Computed values

compound  space group  theory  result
La3AsP  C2/m  r²SCAN  cell volume V 664.5 Å³; number of atoms in the cell 20
C14 Laves phase ScTc2  P63/mmc  r²SCAN  cell volume V 201.2 Å³; number of formula units Z 4
Ni6Pt5  P1  r²SCAN  cell volume V (11 atoms) 143.2 Å³
SnCu2MgTe4  I-42m  LDA  cell volume V 457.4 Å³; number of atoms in the cell 16; volume per atom 28.59 Å³
Zn4Ag4Pd  I4/mmm  HSE  cell volume V (18 atoms) 286.5 Å³; volume per atom 15.92 Å³
ordered BaSe0.4S0.4Te0.2  Immm  HSE  cell volume V (20 atoms) 728.5 Å³
RuO2  Fm-3m  GGA-PBE  cell volume V 113.7 Å³; number of atoms in the cell 12; volume per atom 9.472 Å³
CoNi7SiGe7  Cm  PET-OMat-S (machine-learned potential)  cell volume V 428.5 Å³; number of atoms in the cell 32
WC-type NbN  P-6m2  r2SCAN+SOC  cell volume V (Z = 1) 21.72 Å³
Mo2Ta  Cmcm  HSE  cell volume V 193.9 Å³; number of formula units Z 4
BiCuSr  P4/nmm  r²SCAN  cell volume V 163.5 Å³; number of atoms in the cell 6; volume per atom 27.25 Å³
BiBaLi  P6_3/mmc  r2SCAN+rVV10  cell volume V 198.1 Å³; number of formula units Z 2; volume per atom 33.02 Å³
Bi3AlInCu3  P-1  r2SCAN+rVV10  cell volume V (80 atoms) 1801 Å³
ULuO4  Fddd  r²SCAN  cell volume V (48 atoms) 601.0 Å³; volume per atom 12.52 Å³
GaCuGeS4  I-4  HSE  cell volume V (14 atoms) 285.3 Å³
Fr2LuInI6  Fm-3m  r2SCAN+D3(BJ)-ATM  cell volume V 1944 Å³; number of formula units Z 4
Au2La4O  I4/mmm  GGA-PBEsol  cell volume V (Z = 2) 364.4 Å³
Ti49Ga2O25  P3m1  r²SCAN  cell volume V 931.0 Å³; number of atoms in the cell 76; volume per atom 12.25 Å³
PtFe3MnB4  P4_2mc  r²SCAN  cell volume V (18 atoms) 163.6 Å³; volume per atom 9.090 Å³
Bi2Se3  R-3m  HSE06+D3  cell volume V (hexagonal axes, 15 atoms) 408.9 Å³
epsilon-Fe2N  P-31m  r²SCAN  cell volume V (9 atoms) 90.81 Å³; volume per atom 10.09 Å³
InZn2NaTe4  I-42m  HSE  cell volume V (Z = 2) 532.0 Å³
B1 NbC  -  GGA-PBEsol  cell volume V (8 atoms) 88.11 Å³
Sc2CS  P3m1  GGA-PBE  cell volume V (4 atoms) 80.10 Å³